Simulation summary

HSEsol run on Y2BaS4 (Pnma, #62) finished: atomic volume = 24.9 A^3/atom